Simulation summary

* columbite CaNb$_2$O$_6$ (010) on top of tetragonal SrO$_2$ (001): r²SCAN+rVV10 with HSE06 band edges valence offset (film less substrate) -1.46 eV, conduction offset (film less substrate) -0.881 eV
* Cmc21 Zn2PN3(100) on Pmc21 AlGaN2(100) [wurtzite (11-20)]: r²SCAN+rVV10 with HSE06 band edges valence offset (film less substrate) -0.12 eV, conduction offset (film less substrate) -0.30 eV
* F-43m SiC(110) on Fm-3m CaSe(100): r²SCAN+rVV10 with HSE06 band edges valence offset (film less substrate) -0.13 eV, conduction offset (film less substrate) -0.76 eV
* tetragonal CuGaSe$_2$ (101) on top of rhombohedral Sr$_2$NI (0001): r²SCAN+rVV10 with HSE06 band edges valence offset (film less substrate) 0.648 eV, conduction offset (film less substrate) -0.787 eV
* Fm-3m PbSe(100) on R-3m KNdS2(10-14): r²SCAN+rVV10 with HSE06 band edges (remark: 4f levels left out) valence offset (film less substrate) 1.80 eV, conduction offset (film less substrate) -0.965 eV
* Pm-3m Mg3NF3(100) on P-3m1 MgI2(0001): r²SCAN+rVV10 with HSE06 band edges valence offset (film less substrate) 1.35 eV, conduction offset (film less substrate) 2.70 eV
* Pmc21 InGaN2(100) [wurtzite (11-20)] on P-3m1 SrMg2Sb2(0001): r²SCAN+rVV10 with HSE06 band edges valence offset (film less substrate) -0.68 eV, conduction offset (film less substrate) -0.38 eV
* I-42d ZnSnP2(110) on I-42d CuInS2(110): r²SCAN+rVV10 with HSE06 band edges (remark: not checked against measurements) valence offset (film less substrate) 0.23 eV, conduction offset (film less substrate) 0.76 eV
* F-43m BAs(110) on Fm-3m HoN(100), fit 2: r²SCAN+rVV10 with HSE06 band edges (remark: 4f levels left out) valence offset (film less substrate) -0.557 eV, conduction offset (film less substrate) 0.367 eV
* trigonal PtS$_2$ (0001) on top of trigonal BaMg$_2$Sb$_2$ (0001): r²SCAN+rVV10 with HSE06 band edges valence offset (film less substrate) -0.886 eV, conduction offset (film less substrate) -0.852 eV
* monoclinic Y$_2$SiO$_5$ (10$\bar{1}$) on top of tetragonal ZnF$_2$ (110): r²SCAN+rVV10 with HSE06 band edges valence offset (film less substrate) 1.95 eV, conduction offset (film less substrate) 2.35 eV
* monoclinic Ga$_4$GeO$_8$ (001) on top of cubic InP (100), lattice match 2: r²SCAN+rVV10 with HSE06 band edges valence offset (film less substrate) -3.91 eV, conduction offset (film less substrate) -1.04 eV
* rhombohedral Ba$_2$PCl (10$\bar{1}$4) on top of cubic Mg$_3$NF$_3$ (100): r²SCAN+rVV10 with HSE06 band edges valence offset (film less substrate) 1.80 eV, conduction offset (film less substrate) -1.87 eV
* rock-salt KH (100) on top of cubic MgSe (100): r²SCAN+rVV10 with HSE06 band edges valence offset (film less substrate) -1.82 eV, conduction offset (film less substrate) 0.146 eV
* P6₃/mmc MoTe₂(0001) covered by R-3m RbLaS₂(0001), coincidence cell 2: r²SCAN+rVV10 with HSE06 band edges valence offset (film less substrate) 0.607 eV, conduction offset (film less substrate) 2.83 eV
* half-Heusler HoNiSb (110) on top of tetragonal Ba$_4$Sb$_2$O (001): r²SCAN+rVV10 with HSE06 band edges (remark: 4f levels left out) valence offset (film less substrate) 0.491 eV, conduction offset (film less substrate) -0.0514 eV
* Fd-3m MgAl2O4(111) on Cmcm Ta3N5(110): r²SCAN+rVV10 with HSE06 band edges valence offset (film less substrate) -1.83 eV, conduction offset (film less substrate) 3.21 eV
* orthorhombic SrZnO$_2$ (001) on top of cubic Ge (111): r²SCAN+rVV10 with HSE06 band edges valence offset (film less substrate) -3.27 eV, conduction offset (film less substrate) -0.0816 eV
* cubic InAs (110) on top of tetragonal CdZnTe$_2$ (112) [zincblende (110)]: r²SCAN+rVV10 (remark: not checked against measurements) valence offset (film less substrate) -0.03 eV, conduction offset (film less substrate) -1.12 eV
* scheelite-type CaZnF$_4$ (001) on top of cubic Xe (111): r²SCAN+rVV10 with HSE06 band edges valence offset (film less substrate) -2.44 eV, conduction offset (film less substrate) -1.59 eV
* rock-salt LiF (100) on top of tetragonal Ga$_2$AsP (100) [zincblende (110)], lattice match 2: r²SCAN+rVV10 with HSE06 band edges valence offset (film less substrate) -5.77 eV, conduction offset (film less substrate) 4.32 eV
* orthorhombic GeSe (100) on top of tetragonal Sr$_4$P$_2$O (001): r²SCAN+rVV10 with HSE06 band edges valence offset (film less substrate) 0.33 eV, conduction offset (film less substrate) -0.24 eV
* monoclinic ZnAs$_2$ (100) on top of chalcopyrite CaGeN$_2$ (001): r²SCAN+rVV10 with HSE06 band edges valence offset (film less substrate) 0.94 eV, conduction offset (film less substrate) -2.19 eV
* cubic ZnSe (110) on top of half-Heusler HoNiSb (110): r²SCAN+rVV10 with HSE06 band edges (remark: 4f levels left out) valence offset (film less substrate) -1.15 eV, conduction offset (film less substrate) 0.782 eV